Calculated properties

I-42d CuInS2(110) on Pnma MoO3(100) / r²SCAN+rVV10 with HSE06 band edges / valence offset (film less substrate) 2.35 eV / conduction offset (film less substrate) 0.331 eV
La<sub>2</sub>BaO<sub>4</sub> in Fd-3m / r²SCAN / computed band gap 3.95 eV
PtSrAs in I4<sub>1</sub>md / r²SCAN / states at Fermi level with spin-orbit coupling 0.37 per eV per atom
B2 LiMg in Pm-3m / r²SCAN / colour CIELAB (L*) 91 / colour CIELAB (a*) -3 / colour CIELAB (b*) 4 / colour CIELAB (C*) 5
NiCrV<sub>6</sub> in Cmmm / r²SCAN / interband ε2 (0.5 eV) 144 / interband ε2 (0.75 eV) 103 / interband ε2 (1 eV) 62 / interband ε2 (1.25 eV) 44 / interband ε2 (1.5 eV) 35 / interband ε2 (2 eV) 28
Li2FeScO4 in Imma / r²SCAN+U shifted to the HSE06 gap / refractive index at 589 nm (along a) 2.09 / refractive index at 589 nm (along b) 2.05 / refractive index at 589 nm (along c) 2.07
SmRh2Ge2 in I4/mmm, #139 / r²SCAN / states at the Fermi level 0.52 per eV per atom
β-TiCl3 in P63/mcm / r²SCAN+U+rVV10 / electrons per atom (filled shells, Ti 3d) 2.4 / electrons per atom (filled shells, Cl 3p) 5.4 / band centre from the valence band top (filled shells, Cl 3p) -3.33 eV
AlVZr<sub>2</sub> in P4/mmm / r²SCAN / magnetisation 0.29 T / spin polarisation at Fermi level -70 %
CuNi<sub>6</sub>Mo in P4/mmm / r²SCAN / shear modulus 97.4 GPa / Young's modulus 256 GPa / Poisson ratio 0.31 / density 9.57 g/cm³ / hydrostatic bulk modulus 229 GPa / universal anisotropy index 0.94
chalcopyrite In<sub>0.5</sub>Al<sub>0.5</sub>As / r²SCAN+rVV10 shifted to the HSE06 gap / computed onset above band gap 0.06 eV / onset of direct absorption at 10 per μm 2.82 eV / direct absorption at 589 nm 3.6 per μm / efficiency of an ideal solar cell 0.5 μm thick by direct absorption 26.9 %
KCoS<sub>2</sub>O<sub>8</sub> in P-1 / r²SCAN+U / mean Bader basin volume (K) 20.3 Å³ / mean Bader basin volume (Co) 7.5 Å³ / mean Bader basin volume (S) 3.5 Å³ / mean Bader basin volume (O) 15.2 Å³
θ-copper dialuminide in I4/mcm / r²SCAN / formation energy -0.16 eV per atom; vs measured: formation enthalpy -9.75 kcal/mol (298 K)
potassium tetraperoxochromate(V) in I-42m / r²SCAN / bulk modulus 40 GPa
BiSnLa<sub>4</sub>N in Cmcm / r²SCAN+rVV10 / volume 30.2 Å³ per atom
AuAgBa<sub>4</sub>O<sub>6</sub> in Cmcm, Au self-interstitial / r²SCAN with HSE06 band edges (remark: further charges may be stable) / transition level above valence band (+1/0) 2.08 eV / transition level below conduction band (+1/0) 0.98 eV / transition level above valence band (0/-1) 2.24 eV
Pd<sub>2</sub>BaS<sub>4</sub> in P2<sub>1</sub>/m, Bi replacing S (next to 1 S), 1 of 16 replaced / DFT-LDA / net spin moment of the cell 0.962 μB / largest spin moment on one atom 0.364 μB
Pt deposited on InAs(110) / r²SCAN / interface energy -0.27 J/m²
ordered Cd<sub>0.125</sub>Zn<sub>0.875</sub>Se in F-43m / r²SCAN / mean Bader basin volume (Cd) 20.9 Å³ / mean Bader basin volume (Zn) 14.9 Å³ / mean Bader basin volume (Se) 31.3 Å³
CuRh<sub>2</sub>Y<sub>2</sub> in Immm / r²SCAN / shear modulus 34.3 GPa / Young's modulus 93.6 GPa / Poisson ratio 0.37 / density 7.71 g/cm³ / hydrostatic bulk modulus 116 GPa / universal anisotropy index 0.72
TlAgTe in Pnma, I on Te's site / HSE / transition level above valence band (+1/0) 1.08 eV / transition level below conduction band (+1/0) 0.00 eV
C<sub>4</sub>H<sub>3</sub>CuI<sub>2</sub>N<sub>2</sub> in P2<sub>1</sub>2<sub>1</sub>2<sub>1</sub> / r²SCAN+rVV10 / distance to the next valence band 0.00 eV
orthorhombic molybdenum nickel boride / r²SCAN / shear modulus 195 GPa / Young's modulus 486 GPa
TiNb2Ru3 in P4/mmm, Mn substituting for Ti, 1 in 4 / GGA-PBEsol / density of states within about 0.4 eV of the Fermi level 0.926 states/eV per atom / spin polarisation near the Fermi level 3.25 % / net spin moment of the cell 4.68 μB / largest spin moment on one atom 3.676 μB
tetragonal silver gallium sulfide / AMSET without the carriers' screening of phonons (r²SCAN's bands fitted to HSE06's, with spin-orbit coupling) / mobility of electrons at 600 K by AMSET 104 cm²/(V s) / peak power factor with electrons at 600 K by AMSET 4.5 μW/(cm K²) / Seebeck coefficient with 10¹⁹ electrons per cm³ at 600 K by AMSET -188 μV/K / peak figure of merit with electrons at 600 K for an assumed lattice 0.23 / mobility of electrons at 600 K by AMSET along the second-best axis 100 cm²/(V s) / rate at which polar phonons scatter electrons in the pure crystal at 600 K 70.8 per ps
ordered Al<sub>0.25</sub>In<sub>0.5</sub>Ga<sub>0.25</sub>P<sub>0.75</sub>Sb<sub>0.25</sub> in Pm / HSE / computed smallest direct gap 1.107 eV
CdHgZnSe3 in P3m1 / DFT-LDA / formation energy -0.43 eV per atom
RbFr<sub>2</sub>F<sub>3</sub> in Immm / r²SCAN shifted to the HSE06 gap / onset of direct absorption at 1 per μm 6.90 eV / computed onset above band gap 0.43 eV / onset of direct absorption at 10 per μm 7.95 eV / direct absorption at 589 nm 0.00 per μm / efficiency of an ideal solar cell 0.5 μm thick by direct absorption 0.0 %
Rb2Li2HfSe4 in C2/m / r²SCAN+rVV10 shifted to the HSE06 gap / refractive index at 589 nm (along c) 2.43 / refractive index at 589 nm (perpendicular to the bc plane) 2.56 / refractive index at 589 nm (along b) 2.90
alpha-uranium sesquinitride / r²SCAN / plasma frequency 0.49 eV / rms Fermi velocity 0.43 ×10⁵ m/s / resistivity times mean free path 95.6 ×10⁻¹⁶ Ω m² / spin polarisation of current 100 %
wurtzite beryllium telluride in P6<sub>3</sub>mc / r²SCAN / static dielectric constant 8.0
Ho<sub>2</sub>O<sub>2</sub>CN<sub>2</sub> in P-3m1, at T = 600 K / r²SCAN / lattice thermal conductivity (a) 4.7 W/(m K) / lattice thermal conductivity (b) 4.7 W/(m K) / lattice thermal conductivity (c) 3.1 W/(m K)